Within PBEsol+DMFT, Ag3 Ni5 in Cmmm, #65 is found to have an electronic heat capacity coefficient of 129.20 mJ/(mol K²). Within PBEsol+DMFT, Ag1 Co3 Cu4 in Pmm2, #25 (with the lattice vectors of Pt$_{3}$AgCu$_{4}$) is found to have an electronic heat capacity coefficient of 161.60 mJ/(mol K²).